r2SCAN gives Ho3In5 [Cmcm, #63] (remark: 4f moments left out) a magnetization M of 0.00 μB per atom.
r2SCAN gives In2CoF4 [I4/mmm, #139] a magnetization M of 0.43 μB per atom.
r2SCAN gives CaAl2P2 [R-3m, #166] a magnetization M of 0.00 μB per atom.
PBEsol predicts that CaCu3Zn2 [Cmmm, #65] has a magnetization M of 0.00 μB per atom.
r2SCAN predicts that TiSnO3 [P-31m, #162] has a magnetization M of 0.00 μB per atom.
r2SCAN+D4 predicts that AgH3F4 [C2/m, #12] has a magnetization M of 0.00 μB per atom.
r2SCAN gives Hf3Ni2Rh3B [P-62m] a magnetization M of 0.00 μB per atom.
r2SCAN+rVV10 predicts that In4Sn [P3m1] has a magnetization M of 0.00 μB per atom.